First-principles data

- Rh3Nb (space group Pm-3m, No. 221): r2SCAN-L volume of the conventional unit cell (Z = 1) 58.84 Å³
- AlGa7O12 (space group P-1, No. 2): r2SCANh cell volume V 409.6 Å³, number of formula units Z 2, volume per atom 10.24 Å³
- β-SnSe: LDA unit cell volume 201.1 Å³, number of formula units Z 4
- NbCr2Ba3O9 (space group P-3m1, No. 164): r2SCAN+U unit cell volume (15 atoms) 191.0 Å³
- V2W2Si3Ge (space group Pm, No. 6): GGA-PBEsol conventional cell volume 112.4 Å³, number of formula units Z 1, volume per atom 14.05 Å³
- SnAl2BaO6 (space group P4/mmm, No. 123): GGA-PBEsol unit-cell volume 106.6 Å³, number of atoms in the cell 10
- Li5PTe (space group P4/mmm): GGA-PBEsol unit cell volume (Z = 1) 117.1 Å³
- Hg4MnSe2Te3 (space group Imm2): GGA-PBEsol (remark: not the ground state) unit cell volume 624.0 Å³, number of formula units Z 2